| Formula | Space group | Theory | Result |
|---|---|---|---|
| C18H15AgN4O4 | P-1 | r2SCAN+rVV10 shifted to the HSE06 gap | refractive index at long wavelengths 1.79; electronic permittivity 3.21; refractive index at 589 nm 1.83; birefringence at long wavelengths 0.325; birefringence at 589 nm 0.364; Abbe number 24 |
| Cr1 F1 Mo1 O4 | P4/nmm | r2SCAN+U shifted to the HSE06 gap | refractive index at long wavelengths 2.04; electronic permittivity 4.18; refractive index at 589 nm 2.11; birefringence at long wavelengths 0.209; birefringence at 589 nm 0.239; Abbe number 23 |
| Cs2 F6 Po1 | P3̄m1 | r2SCAN shifted to the HSE06 gap with spin–orbit coupling | refractive index at long wavelengths 1.63; electronic permittivity 2.65; refractive index at 589 nm 1.65; birefringence at long wavelengths 0.024; birefringence at 589 nm 0.024; Abbe number 34 |
| Ba3 H1 N3 Si1 | Cmce | r2SCAN shifted to the HSE06 gap | refractive index at long wavelengths 2.32; electronic permittivity 5.37; refractive index at 589 nm 2.51; birefringence at long wavelengths 0.119; birefringence at 589 nm 0.170; onset of direct absorption at 1 per μm 2.62 eV |